{"formula": "Ga₄N₂PSb", "sg": "Cm, No. 8", "xc": "DFT-r2SCAN", "mean distance from the Ga site to its first shell of neighbours [Å]": 2.091}